At the r2SCAN+U level, Ruddlesden-Popper K3Mn2F7 shows a computed band-gap energy of 3.94 eV.

At the r2SCAN+rVV10 level, UHCl6 (P-1) shows a computed band-gap energy of 1.50 eV.

At the DFT-HSE06 level, tetragonal CaMnFeGe2 (I-4m2, #119) shows a computed band-gap energy of 0.00 eV.

According to DFT-HSE06, monoclinic AgBi5Ta4O18 (Cm, #8) has a computed band-gap energy of 3.91 eV.

At the DFT-HSE06 level, hexagonal BaCl2 (P-62m, #189) shows a computed band-gap energy of 5.84 eV.

At the DFT-PBEsol level, orthorhombic CaSc2O4 (Cmcm, #63) shows a computed band-gap energy of 2.75 eV.

At the DD-RSH-CAM with spin-orbit coupling level, Sr2PaP3 (Immm) shows a computed band-gap energy of 0.78 eV.

At the DFT-HSE06 level, P2Te4O13 (P21/c) shows a computed band-gap energy of 4.51 eV.

According to WC, orthorhombic NaLi2Sb (Amm2, #38) has a computed band-gap energy of 0.37 eV.

At the HSEsol level, the (10-10) surface of Mo2CoNi2Si4 (P-3m1) (9.8 Å film) shows a computed band-gap energy of 0.00 eV.

According to DFT-r2SCAN, orthorhombic InAlN2 (Pna21, #33) has a computed band-gap energy of 2.04 eV. As measured, Al0.5In0.5N (alloy, wurtzite, P63mc) has an optical gap of 2.56 eV (film, sputtered on sapphire, degenerate n-type 10^20-10^21 cm-3, Burstein-Moss shifted).

At the DFT-HSE06 level, orthorhombic K3Al2(PO4)3 (Pna21, #33) shows a computed band-gap energy of 6.29 eV.